{"compound": "Pb4GeTe5", "space_group": "Immm", "method": "PET-OMat-S (machine-learned potential)", "volume of the conventional unit cell [Å³]": 676.9, "number of formula units Z": 2, "volume per atom [Å³]": 33.85}
{"compound": "Au2AgIn", "space_group": "I4/mmm", "method": "r2SCAN", "volume of the conventional unit cell (Z = 2) [Å³]": 147.3}